Computed values

PBE+D2 predicts that cubic AsB (space group #216) has a cell volume (Z = 4) of 109.7 Å³.
PET-OMat-S+D3(BJ) (machine-learned potential) gives HgLi2S2Se2Si (space group #42) a conventional cell volume of 691.6 Å³, a number of atoms in the cell of 32 and a volume per atom of 21.61 Å³.
rSCAN predicts that TiSn3C4 (space group P3m1) has a unit cell volume of 122.9 Å³ and a number of formula units Z of 1.
vdW-DF2 gives body-centered cubic Sr a volume of the conventional unit cell (2 atoms) of 102.1 Å³.
vdW-DF3-opt2 gives F2GaH2N (space group #19) a cell volume V of 223.7 Å³ and a number of formula units Z of 4.
DFT-PBE gives orthorhombic GePt a volume of the unit cell (Z = 4) of 135.2 Å³.
r2SCAN+rVV10 gives IrO5Sb2 (space group #9) a unit-cell volume of 1576 Å³ and a number of atoms in the cell of 128.
DFT-r2SCAN gives AlMn4N5 (space group #166) a unit cell volume (hexagonal axes, 30 atoms) of 271.2 Å³.
DFT-PBEsol predicts that BaSnSrTe3 (space group #5) has a cell volume V of 889.3 Å³ and a number of atoms in the cell of 24.
WC predicts that La4O3 (space group #139) has a unit cell volume (14 atoms) of 270.5 Å³.
r2SCAN+rVV10 gives C24H28N2 (space group #2) a cell volume V (54 atoms) of 449.8 Å³.
DFT-r2SCAN gives AlHgSbTe (space group #160) a unit cell volume (hexagonal axes) of 386.0 Å³ and a number of atoms in the cell of 12.
SCAN+rVV10 gives LiBC4N4 (space group P-43m) a unit cell volume of 161.7 Å³ and a number of atoms in the cell of 10.
DFT-PBEsol predicts that TiSiO4 (space group I41md) has a unit cell volume of 220.2 Å³ and a number of formula units Z of 4.
rVV10 gives SSb4Se3Te2 (space group #160) a cell volume V (hexagonal axes) of 885.3 Å³ and a number of formula units Z of 3.
DFT-PBE predicts that FeCoPdNi (space group Pmmm) has a unit-cell volume (Z = 1) of 49.43 Å³.
DFT-PBEsol predicts that GeHf2 (space group #140) has a cell volume of 225.4 Å³ and a number of atoms in the cell of 12.
SevenNet-0 (machine-learned potential) predicts that CdMg6Sn (space group #123) has a unit cell volume of 179.8 Å³ and a number of formula units Z of 1.
DFT-r2SCAN predicts that FeSb2Zr6 (space group #189) has a volume of the conventional unit cell of 193.5 Å³ and a number of formula units Z of 1.
DFT-r2SCAN predicts that C4Ta3Zr (space group #47) has a cell volume of 92.18 Å³ and a number of formula units Z of 1.
rev-vdW-DF2 gives MoS4W (space group #187) a unit cell volume of 107.5 Å³ and a number of formula units Z of 1.
DFT-PBEsol predicts that PbSSeSn (space group #10) has a cell volume (Z = 2) of 207.9 Å³ and a volume per atom of 25.99 Å³.
DFT-r2SCAN predicts that η-AuSn4 (space group #68) has a volume of the unit cell of 509.7 Å³ and a number of formula units Z of 4.
DFT-r2SCAN predicts that rhombohedral F3Sc (space group #167) (remark: doubtful) has a unit cell volume (hexagonal axes) of 392.6 Å³ and a number of atoms in the cell of 24.